Calculated properties

| Crystal | Theory | Remark | Binding energy [meV/Å²] | Spacing [Å] | Interface dipole [eV] |
|---|---|---|---|---|---|
| 1L-MoxW1−xSe2 (x = 0.75)/1L-HfS2 | r2SCAN+rVV10 | - | 15.6 | 3.44 | -0.0513 |
| ZrS3 on MgAl2S4 | r2SCAN+rVV10 | - | 14.2 | 3.42 | 0.0164 |
| 1L-ZrSeS/1L-SnSe2 | r2SCAN+rVV10 | - | 13.0 | 3.38 | 0.0485 |
| 1L-SnSe2/1L-ZrSe2 | r2SCAN+rVV10 | - | 13.29 | 3.431 | -0.058 |
| 1L-WSeTe/1L-BiI3 | r2SCAN+rVV10 | unreliable, as it has next to no gap | 12.4 | 3.87 | -0.0171 |
| WTe2 on PtTeSe | r2SCAN+rVV10 | - | 16.9 | 3.58 | -0.344 |
| 1L-PtSeS/1L-MoxW1−xSe2 (x = 0.75) | r2SCAN+rVV10 | - | 16.2 | 3.40 | 0.142 |
| 1L-CaFI/1L-MoxW1−xTe2 (x = 0.25) | r2SCAN+rVV10 | - | 12.5 | 3.90 | -0.0997 |
| WSeS on WS2 | r2SCAN+rVV10 | - | 17.8 | 3.41 | 0.00763 |